Simulation summary

r²SCAN predicts that Ca2LaAg6 in P6/mmm has a hull distance of 29 meV per atom, a cohesive energy of 3.07 eV atom⁻¹, a total density of states (TDOS) at EF of 0.51 per eV per atom, a γ_bare of 10.71 mJ/(mol K²) and a density ρ of 6.69 g cm⁻³.
r²SCAN predicts that cubic MgAg2In in Fm-3m has a S_vib at 50 K of 33.6 J/(mol K), a S_vib at 100 K of 78.0 J/(mol K), a S_vib at 200 K of 138.0 J/(mol K), a S_vib at 298 K of 175.6 J/(mol K), a S_vib at 600 K of 244.4 J/(mol K) and a S_vib at 1000 K of 294.8 J/(mol K).
r²SCAN gives orthorhombic Sc2MgIr2 in Immm a hull distance of 92 meV per atom, a cohesive energy of 5.61 eV atom⁻¹, a total density of states (TDOS) at EF of 0.51 per eV per atom, a γ_bare of 6.05 mJ/(mol K²), a density ρ of 9.08 g cm⁻³ and a formation enthalpy with spin-orbit coupling of -0.797 eV atom⁻¹.
PBEsol+DMFT gives orthorhombic AgRh3Pt5 in Fmm2 a Sommerfeld parameter γ of 58.293 mJ/(mol K²).
r²SCAN predicts that orthorhombic ZrTiSi4 in Amm2 has a hull distance of 11 meV per atom, a cohesive energy of 5.43 eV atom⁻¹, a total density of states (TDOS) at EF of 0.19 per eV per atom, a γ_bare of 2.76 mJ/(mol K²) and a density ρ of 4.49 g cm⁻³.
PBEsol+DMFT gives rhombohedral Ni2Cu3 in R-3m a Sommerfeld parameter γ of 14.820 mJ/(mol K²).
r²SCAN predicts that Ca2(CN2)F2 in P-3m1 has a molar heat capacity at constant volume at 50 K of 15.4 J/(mol K), a molar heat capacity at constant volume at 100 K of 58.8 J/(mol K), a molar heat capacity at constant volume at 200 K of 111.3 J/(mol K), a molar heat capacity at constant volume at 298 K of 132.3 J/(mol K), a molar heat capacity at constant volume at 600 K of 155.4 J/(mol K) and a molar heat capacity at constant volume at 1000 K of 165.2 J/(mol K).
r²SCAN gives cubic CoRuGaSi in F-43m a hull distance of 105 meV per atom, a cohesive energy of 4.98 eV atom⁻¹, a total density of states (TDOS) at EF of 0.28 per eV per atom, a γ_bare of 2.64 mJ/(mol K²) and a density ρ of 8.89 g cm⁻³.
PBEsol+DMFT predicts that cubic Ta3VC4 in Pm-3m (-0.8% uniaxial deformation along [001]) has a Sommerfeld parameter γ of 9.544 mJ/(mol K²).
r²SCAN predicts that monoclinic Sr3Au2Ge2 in C2/m has a hull distance of 30 meV per atom, a cohesive energy of 3.59 eV atom⁻¹, a total density of states (TDOS) at EF of 0.43 per eV per atom, a γ_bare of 7.07 mJ/(mol K²), a density ρ of 6.82 g cm⁻³ and a formation enthalpy with spin-orbit coupling of -0.740 eV atom⁻¹.
PBEsol+DMFT gives cubic NbW2Mo in F-43m a Sommerfeld parameter γ of 5.116 mJ/(mol K²).
r²SCAN+rVV10 predicts that Ti20.3Nb7.9La4.6O67.2 glass (remark: a learned potential made the glass) has a vibrational entropy at 300 K of 2.24 k_B per atom and an energy of zero-point motion of 71.7 meV per atom.
r²SCAN predicts that cubic ZrRu3B in Pm-3m has a hull distance of 8 meV per atom, a cohesive energy of 6.65 eV atom⁻¹, a total density of states (TDOS) at EF of 0.42 per eV per atom, a γ_bare of 5.00 mJ/(mol K²) and a density ρ of 9.74 g cm⁻³.
r²SCAN+rVV10 gives K2CeU2S6 in C2/m a hull distance of 39 meV per atom, a cohesive energy of 5.24 eV atom⁻¹, a total density of states (TDOS) at EF of 0.22 per eV per atom, a γ_bare of 5.7 mJ/(mol K²), a density ρ of 4.54 g cm⁻³ and a formation enthalpy with spin-orbit coupling of -1.899 eV atom⁻¹.
r²SCAN+U gives monoclinic FePd2F8 in C2/m a hull distance of 84 meV per atom, a total density of states (TDOS) at EF of 0.11 per eV per atom, a γ_bare of 2.9 mJ/(mol K²) and a density ρ of 4.96 g cm⁻³.
r²SCAN predicts that tetragonal Zr2AuIn in I4/mmm has a hull distance of 43 meV per atom, a cohesive energy of 4.77 eV atom⁻¹, a total density of states (TDOS) at EF of 0.72 per eV per atom, a γ_bare of 6.80 mJ/(mol K²), a density ρ of 9.95 g cm⁻³ and a formation enthalpy with spin-orbit coupling of -0.496 eV atom⁻¹.
r²SCAN+rVV10 gives monoclinic ZnAs2O4 in P21/c a molar heat capacity at constant volume at 50 K of 30.1 J/(mol K), a molar heat capacity at constant volume at 100 K of 64.4 J/(mol K), a molar heat capacity at constant volume at 200 K of 108.5 J/(mol K), a molar heat capacity at constant volume at 298 K of 133.7 J/(mol K), a molar heat capacity at constant volume at 600 K of 161.7 J/(mol K) and a molar heat capacity at constant volume at 1000 K of 169.4 J/(mol K).
r²SCAN gives monoclinic Mn5Al in C2/m a hull distance of 8 meV per atom, a cohesive energy of 3.40 eV atom⁻¹, a total density of states (TDOS) at EF of 0.52 per eV per atom, a γ_bare of 7.38 mJ/(mol K²) and a density ρ of 5.80 g cm⁻³.
PBEsol+DMFT gives the (010) face of orthorhombic MgNi2As in Cmcm (4.8 Å thick film) a Sommerfeld parameter γ of 7.112 mJ/(mol K²).
PBEsol+DMFT gives W3Ta8Mo in Immm a Sommerfeld parameter γ of 26.17 mJ/(mol K²).
r²SCAN predicts that filled skutterudite SrCo4Sb12 has a hull distance of 44 meV per atom, a cohesive energy of 3.23 eV atom⁻¹, a total density of states (TDOS) at EF of 0.33 per eV per atom, a γ_bare of 13.3 mJ/(mol K²), a density ρ of 7.66 g cm⁻³ and a formation enthalpy with spin-orbit coupling of -0.212 eV atom⁻¹.
r²SCAN predicts that trigonal La5Ti4O15 in P-3c1 has a hull distance of 36 meV per atom, a cohesive energy of 6.97 eV atom⁻¹, a total density of states (TDOS) at EF of 0.14 per eV per atom, a γ_bare of 7.7 mJ/(mol K²) and a density ρ of 6.36 g cm⁻³.
r²SCAN+rVV10 predicts that orthorhombic Ag2SbTe3 in Immm has a hull distance of 22 meV per atom, a cohesive energy of 2.85 eV atom⁻¹, a total density of states (TDOS) at EF of 0.51 per eV per atom, a γ_bare of 7.14 mJ/(mol K²), a density ρ of 7.55 g cm⁻³ and a formation enthalpy with spin-orbit coupling of -0.069 eV atom⁻¹.
r²SCAN gives monoclinic Rb3TlF7 in Cm a hull distance of 77 meV per atom, a cohesive energy of 3.30 eV atom⁻¹, a total density of states (TDOS) at EF of 0.22 per eV per atom, a γ_bare of 5.6 mJ/(mol K²), a density ρ of 4.45 g cm⁻³ and a formation enthalpy with spin-orbit coupling of -2.337 eV atom⁻¹.
PBEsol+DMFT gives PtCo3Al4 in Im-3m a Sommerfeld parameter γ of 35.296 mJ/(mol K²).
PBEsol+DMFT predicts that Mo3W3Si2 in R32 (-1% biaxial strain in the (0001) plane) has a Sommerfeld parameter γ of 8.784 mJ/(mol K²).
PBEsol predicts that cubic ZrSi in Fm-3m has a mean linear expansion coefficient α at 300 K of 6.865 10⁻⁶/K, an average Grüneisen parameter at 300 K of 1.297, a constant-pressure heat capacity at 300 K of 44.62 J/(mol K) and a S(298.15 K) of 50.14 J/(mol K). As measured, ZrSi (phase not stated) has a linear thermal expansion coefficient of 8.3 10⁻⁶/K.
r²SCAN gives triclinic Cu5O2(AsO4)2 in P-1 a S_vib at 50 K of 31 J/(mol K), a S_vib at 100 K of 100 J/(mol K), a S_vib at 200 K of 241 J/(mol K), a S_vib at 298 K of 357 J/(mol K), a S_vib at 600 K of 609 J/(mol K) and a S_vib at 1000 K of 814 J/(mol K).
PBEsol+DMFT gives orthorhombic Mo2Sn3Ge in Fmm2 a Sommerfeld parameter γ of 6.966 mJ/(mol K²).
r²SCAN gives hexagonal Sc3Ru3AsP2 in P-62m a hull distance of 53 meV per atom, a cohesive energy of 5.69 eV atom⁻¹, a total density of states (TDOS) at EF of 0.33 per eV per atom, a γ_bare of 6.93 mJ/(mol K²) and a density ρ of 6.91 g cm⁻³.
r²SCAN predicts that trigonal Y3Rh2 in P-3m1 has a hull distance of 39 meV per atom, a cohesive energy of 5.37 eV atom⁻¹, a total density of states (TDOS) at EF of 0.55 per eV per atom, a γ_bare of 6.50 mJ/(mol K²) and a density ρ of 6.64 g cm⁻³.
r²SCAN gives cubic BaPtSi in P213 a hull distance of 0.0 meV per atom, a cohesive energy of 5.21 eV atom⁻¹, a total density of states (TDOS) at EF of 0.21 per eV per atom, a γ_bare of 1.44 mJ/(mol K²), a density ρ of 8.04 g cm⁻³ and a formation enthalpy with spin-orbit coupling of -1.061 eV atom⁻¹.